* rhombohedral UCe₃Rb₄S₈ (R-3m): r2SCAN+rVV10 shifted to the HSE06 gap n$_{⊥c}$ (λ = 589 nm) 2.07, n$_c$(589 nm) 2.14
* AgPaSe$_3$ (C2/m): r2SCAN+rVV10 shifted to the HSE06 gap n (λ = 589 nm, E at 45° to c) 3.55, n$_b$(589 nm) 3.78, refractive index at 589 nm in a direction 21° from the a axis 3.87
* Cs$_2$NaMo$_3$F$_{12}$ (R$\bar{3}$m): r2SCAN+U shifted to the HSE06 gap n$_{⊥c}$ (λ = 589 nm) 1.54, n$_c$(589 nm) 1.57
* KTlPb$_2$Br$_6$ (R3): r2SCAN+rVV10 shifted to the HSE06 gap n$_{⊥c}$ (λ = 589 nm) 2.21, n$_c$(589 nm) 2.16
* Li$_2$BaZrS$_4$ (I$\bar{4}$2m): r2SCAN shifted to the HSE06 gap n$_{⊥c}$ (λ = 589 nm) 2.29, n$_c$(589 nm) 2.31
* BiGa$_2$Se$_4$ (P4/nnc): r2SCAN shifted to the HSE06 gap with spin–orbit coupling n$_{⊥c}$ (λ = 589 nm) 3.62, n$_c$(589 nm) 3.36
* Na$_2$PuSe$_3$ (C2/m): r2SCAN+rVV10 shifted to the HSE06 gap n$_b$(589 nm) 2.68, index of refraction at 589 nm approximately perpendicular to the bc-plane 2.79, n (λ = 589 nm, E at 6° to c) 2.78
* TiGeO4 (I-4m2): r2SCAN shifted to the HSE06 gap n$_{⊥c}$ (λ = 589 nm) 2.12, n$_c$(589 nm) 2.18
* MnSbO$_4$ (Pbcn): r2SCAN+U shifted to the HSE06 gap refractive index n$_a$ at 589 nm 2.29, n$_b$(589 nm) 2.40, n$_c$(589 nm) 2.35
* Rb$_3$Sm$_3$ZrSe$_8$ (R$\bar{3}$m): r2SCAN+rVV10 shifted to the HSE06 gap n$_{⊥c}$ (λ = 589 nm) 2.69, n$_c$(589 nm) 2.38
* Ba4BiTe2Br (I4/mmm): r2SCAN shifted to the HSE06 gap with spin–orbit coupling n$_{⊥c}$ (λ = 589 nm) 2.77, n$_c$(589 nm) 2.67
* RbZn$_4$(BO$_3$)$_3$ (P2/c): r2SCAN shifted to the HSE06 gap n (λ = 589 nm, E at 43° to c) 1.61, n$_b$(589 nm) 1.67, refractive index at 589 nm in a direction 45° from the a axis 1.68
* Tl$_4$PaS$_4$ (C2/m): r2SCAN+rVV10 shifted to the HSE06 gap 589 nm refractive index along an indicatrix axis inclined at 8° to b 2.73, n (λ = 589 nm, E at 48° to c) 2.79, refractive index at 589 nm in a direction 18° from the a axis 2.84
* Pb3SnTe4 (Pmn21): r2SCAN shifted to the HSE06 gap with spin–orbit coupling refractive index n$_a$ at 589 nm 3.52, n$_b$(589 nm) 3.84, n$_c$(589 nm) 4.19
* KOsCl$_2$F$_6$ (Pmmn): r2SCAN+rVV10 shifted to the HSE06 gap refractive index n$_a$ at 589 nm 1.50, n$_b$(589 nm) 1.60, n$_c$(589 nm) 1.49
* CsRbNaSb (P$\bar{3}$m1): r2SCAN+rVV10 shifted to the HSE06 gap n$_{⊥c}$ (λ = 589 nm) 3.14, n$_c$(589 nm) 3.07
* C$_{12}$H$_{12}$BN$_8$O$_4$PbRe (P$\bar{1}$): r2SCAN+rVV10 shifted to the HSE06 gap refractive index at 589 nm in a direction 51° from the a axis 1.82, 589 nm refractive index along an indicatrix axis inclined at 47° to b 1.85, refractive index at 589 nm in a direction 43° from the a axis 1.91
* CsPbBiCl$_6$ (P312): r2SCAN shifted to the HSE06 gap with spin–orbit coupling n$_{⊥c}$ (λ = 589 nm) 1.95, n$_c$(589 nm) 1.92
* CrUSe4 (P2/m): r2SCAN+rVV10 shifted to the HSE06 gap refractive index at 589 nm for light polarized nearly perpendicular to the ab plane 3.12, refractive index at 589 nm in a direction 10° from the a axis 3.88, n$_b$(589 nm) 4.10
* Na$_2$PbNpCl$_8$ (P2/m): r2SCAN+rVV10 shifted to the HSE06 gap refractive index at 589 nm in a direction 33° from the a axis 1.81, n (λ = 589 nm, E at 35° to c) 1.92, n$_b$(589 nm) 1.95
* YNiIO$_6$ (P312): r2SCAN shifted to the HSE06 gap n$_{⊥c}$ (λ = 589 nm) 1.97, n$_c$(589 nm) 1.90
* Hf$_2$CoRhSb$_2$ (Pm): r2SCAN shifted to the HSE06 gap n$_b$(589 nm) 5.08, refractive index at 589 nm in a direction 11° from the a axis 5.13, n (λ = 589 nm, E at 21° to c) 5.18
* SrBiGaO$_4$ (Cmcm): r2SCAN shifted to the HSE06 gap with spin–orbit coupling refractive index n$_a$ at 589 nm 2.05, n$_b$(589 nm) 2.13, n$_c$(589 nm) 2.28
* C$_7$H$_8$Cl$_3$N$_4$ORe (P$\bar{1}$): r2SCAN+rVV10 shifted to the HSE06 gap refractive index at 589 nm in a direction 33° from the a axis 1.85, n (λ = 589 nm, E at 43° to c) 1.92, 589 nm refractive index along an indicatrix axis inclined at 16° to b 1.98
* SmMo2O7F (P2/c): r2SCAN shifted to the HSE06 gap refractive index at 589 nm in a direction 7° from the a axis 2.02, n$_b$(589 nm) 2.05, refractive index at 589 nm for light polarized nearly perpendicular to the ab plane 2.05
* K$_2$BaUF$_8$ (I$\bar{4}$m2): r2SCAN+U shifted to the HSE06 gap n$_{⊥c}$ (λ = 589 nm) 1.50, n$_c$(589 nm) 1.51
* Rb$_3$AlP$_2$ (Ibam): r2SCAN+rVV10 shifted to the HSE06 gap refractive index n$_a$ at 589 nm 3.00, n$_b$(589 nm) 2.84, n$_c$(589 nm) 2.72
* Ce2HfSe5 (Pnma): r2SCAN shifted to the HSE06 gap refractive index n$_a$ at 589 nm 3.23, n$_b$(589 nm) 3.30, n$_c$(589 nm) 3.25
* LiAg$_4$F$_7$ (P1): r2SCAN shifted to the HSE06 gap 589 nm refractive index along an indicatrix axis inclined at 49° to b 1.49, n (λ = 589 nm, E at 37° to c) 3.19, 589 nm refractive index along an indicatrix axis inclined at 41° to b 5.01
* TlPbCoCl5 (C2/c): r2SCAN+U+rVV10 shifted to the HSE06 gap refractive index at 589 nm for light polarized nearly perpendicular to the ab plane 1.91, refractive index at 589 nm in a direction 3° from the a axis 1.93, n$_b$(589 nm) 1.97
* C$_{10}$H$_9$BrN$_4$OS (P$\bar{1}$): r2SCAN+rVV10 shifted to the HSE06 gap refractive index at 589 nm in a direction 26° from the a axis 1.74, 589 nm refractive index along an indicatrix axis inclined at 28° to b 1.91, n (λ = 589 nm, E at 13° to c) 2.18
* Ca$_2$PbCuF$_8$ (P$\bar{1}$): r2SCAN shifted to the HSE06 gap 589 nm refractive index along an indicatrix axis inclined at 41° to b 1.56, n (λ = 589 nm, E at 39° to c) 1.59, 589 nm refractive index along an indicatrix axis inclined at 49° to b 1.60